DFT results

- CsRbOsO4 (space group I-4, #82): SCAN+rVV10 volume of the unit cell 363.2 Å³, number of atoms in the cell 14, volume per atom 25.95 Å³
- RbLiMoO4 (space group P63): DFT-PBEsol cell volume (Z = 2) 251.0 Å³, volume per atom 17.93 Å³
- ilmenite-type MnNiO3: CHGNet 0.3.0 (machine-learned potential) cell volume (hexagonal axes, 30 atoms) 298.5 Å³
- HfSSe (space group P-3m1, #164): PET-OMat-S+D3(BJ) (machine-learned potential) unit cell volume 137.3 Å³, number of atoms in the cell 6
- GeSbSe3 (space group R-3): DFT (LDA) conventional cell volume (hexagonal axes, Z = 6) 753.3 Å³
- delafossite copper(I) ferrite: r2SCAN+U conventional cell volume (hexagonal axes, Z = 3) 137.0 Å³, volume per atom 11.42 Å³
- Ba2MgB2O6 (space group R-3m, #166): DFT (LDA) cell volume (hexagonal axes, Z = 3) 391.2 Å³
- SnGe7 (space group P-43m, #215): DFT (r2SCAN) unit cell volume 194.6 Å³, number of formula units Z 1, volume per atom 24.32 Å³
- Ir3Rh (space group C2/m, #12): DFT-PBE unit-cell volume 115.0 Å³, number of formula units Z 2, volume per atom 14.37 Å³
- Au3As (space group Pm-3m, #221): DFT-PBEsol conventional cell volume (Z = 1) 70.58 Å³
- Sc4MoWO12 (space group Amm2): hybrid DFT (HSE06) cell volume V (36 atoms) 439.3 Å³
- Ni15O16 (space group C2/m, #12): DFT (r2SCAN) cell volume 568.5 Å³, number of formula units Z 2, volume per atom 9.170 Å³
- MnNiAl2 (space group P4/mmm, #123): DFT (LDA) unit cell volume (4 atoms) 47.08 Å³, volume per atom 11.77 Å³
- Rh2PdSn (space group I4/mmm, #139): DFT (LDA) volume of the conventional unit cell 118.7 Å³, number of formula units Z 2, volume per atom 14.84 Å³
- orthorhombic tungsten(IV) telluride: PBE+D3(BJ) cell volume 297.2 Å³, number of formula units Z 4
- Bi2Au4O5 (space group Pnna): B3LYP unit cell volume 826.8 Å³, number of atoms in the cell 44
- sillenite-type bismuth silicon oxide: revTPSS cell volume V (66 atoms) 1029 Å³
- Mo2GeN (space group P63/mmc): SevenNet-l3i5 (machine-learned potential) volume of the conventional unit cell 105.0 Å³, number of formula units Z 2
- Li7Mg2Ga7O16 (space group P2/m, #10): DFT (r2SCAN) unit cell volume 283.2 Å³, number of atoms in the cell 32
- ZrGe (space group P63/mmc): DFT (LDA) cell volume V (Z = 2) 81.17 Å³
- CaAgInSi2 (space group I-4m2, #119): hybrid DFT (HSE06) cell volume V 210.5 Å³, number of formula units Z 2
- GaInAsSb (space group R3m, #160): DFT (LDA) unit cell volume (hexagonal axes) 331.7 Å³, number of formula units Z 3
- Mg4Pd3Cu (space group Pmmm, #47): PET-MAD-S 1.6 (machine-learned potential) unit cell volume 124.5 Å³, number of atoms in the cell 8
- MgTiNiPt (space group F-43m, #216): DFT (r2SCAN) volume of the unit cell (16 atoms) 232.8 Å³
- Fr2Hg3I8 (space group Cm, #8): r2SCAN+rVV10 cell volume (Z = 2) 1170 Å³
- Ta2NbN3 (space group P-6): SevenNet-0 (machine-learned potential) unit cell volume (Z = 1) 69.89 Å³, volume per atom 11.65 Å³
- La4FeCo2NiSi4 (space group P-42m): DFT (r2SCAN) unit cell volume 242.3 Å³, number of atoms in the cell 12
- NaLaZr2O6 (space group Imm2, #44): DFT-PBEsol unit-cell volume 267.2 Å³, number of atoms in the cell 20
- ScB2C2 (space group P4/mbm): DFT-PBEsol unit cell volume (Z = 2) 88.92 Å³, volume per atom 8.892 Å³
- rutile iridium(IV) oxide: DFT (LDA) unit-cell volume 61.79 Å³, number of atoms in the cell 6
- chromous fluoride (space group P4_2/mnm, #136): DFT-PBE (remark: not the ground state) unit-cell volume (Z = 2) 77.08 Å³
- VFe (space group R-3m, #166): PET-OMat-S (machine-learned potential) unit cell volume (hexagonal axes, Z = 3) 71.49 Å³